r2SCAN+rVV10 gives VTaAg6S8 (P-4m2) a rms displacement at 298 K (S, c) of 0.149 Å and a rms displacement at 298 K (S, perpendicular to c) of 0.150 Å.
r2SCAN+rVV10 predicts that AgCsO (I4/mmm) has a rms displacement at 298 K (Cs, c) of 0.140 Å, a rms displacement at 298 K (Cs, perpendicular to c) of 0.148 Å, a rms displacement at 298 K (Ag, c) of 0.147 Å, a rms displacement at 298 K (Ag, perpendicular to c) of 0.134 Å, a rms displacement at 298 K (O, c) of 0.166 Å and a rms displacement at 298 K (O, perpendicular to c) of 0.137 Å.
r²SCAN predicts that β-NaFeO2-type InLiS2 has a rms displacement at 298 K (S, a) of 0.116 Å, a rms displacement at 298 K (S, b) of 0.115 Å and a rms displacement at 298 K (S, c) of 0.115 Å.
r2SCAN+U predicts that MgFeScO4 (Imma) has a rms displacement at 298 K (Mg, a) of 0.069 Å, a rms displacement at 298 K (Mg, b) of 0.075 Å, a rms displacement at 298 K (Mg, c) of 0.070 Å, a rms displacement at 298 K (Fe, a) of 0.060 Å, a rms displacement at 298 K (Fe, b) of 0.063 Å and a rms displacement at 298 K (Fe, c) of 0.062 Å.
r²SCAN gives Tm2Na2B2TeO10 (P21/c) a rms displacement at 298 K (B, a) of 0.068 Å, a rms displacement at 298 K (B, b) of 0.078 Å, a rms displacement at 298 K (B, c) of 0.078 Å, a rms displacement at 298 K (Te, a) of 0.065 Å, a rms displacement at 298 K (Te, b) of 0.056 Å and a rms displacement at 298 K (Te, c) of 0.055 Å.
r²SCAN predicts that monoclinic CoAs2 has a rms displacement at 298 K (Co, a) of 0.057 Å, a rms displacement at 298 K (Co, b) of 0.055 Å, a rms displacement at 298 K (Co, c) of 0.057 Å, a rms displacement at 298 K (As, a) of 0.062 Å, a rms displacement at 298 K (As, b) of 0.059 Å and a rms displacement at 298 K (As, c) of 0.062 Å.
r²SCAN gives CuK6Si2O8 (P-1) a rms displacement at 298 K (K, a) of 0.142 Å, a rms displacement at 298 K (K, b) of 0.140 Å, a rms displacement at 298 K (K, c) of 0.127 Å, a rms displacement at 298 K (Cu, a) of 0.102 Å, a rms displacement at 298 K (Cu, b) of 0.097 Å and a rms displacement at 298 K (Cu, c) of 0.087 Å.
r2SCAN+rVV10 gives Mn(SCN)2 (C2/m) a rms displacement at 298 K (N, a) of 0.117 Å, a rms displacement at 298 K (N, b) of 0.168 Å, a rms displacement at 298 K (N, c) of 0.160 Å, a rms displacement at 298 K (S, a) of 0.118 Å, a rms displacement at 298 K (S, b) of 0.147 Å and a rms displacement at 298 K (S, c) of 0.146 Å.
r²SCAN gives MgBa3Si2O8 (P-3) a rms displacement at 298 K (O, c) of 0.108 Å and a rms displacement at 298 K (O, perpendicular to c) of 0.114 Å.
r²SCAN predicts that ε-Ti2N has a rms displacement at 298 K (Ti, c) of 0.054 Å, a rms displacement at 298 K (Ti, perpendicular to c) of 0.060 Å, a rms displacement at 298 K (N, c) of 0.057 Å and a rms displacement at 298 K (N, perpendicular to c) of 0.061 Å.
r²SCAN predicts that monoclinic RuP4 has a rms displacement at 298 K (Ru, a) of 0.053 Å, a rms displacement at 298 K (Ru, b) of 0.053 Å, a rms displacement at 298 K (Ru, c) of 0.050 Å, a rms displacement at 298 K (P, a) of 0.061 Å, a rms displacement at 298 K (P, b) of 0.060 Å and a rms displacement at 298 K (P, c) of 0.060 Å.
r²SCAN predicts that SnAg3P7 (P21/m) has a rms displacement at 298 K (P, a) of 0.086 Å, a rms displacement at 298 K (P, b) of 0.084 Å and a rms displacement at 298 K (P, c) of 0.086 Å.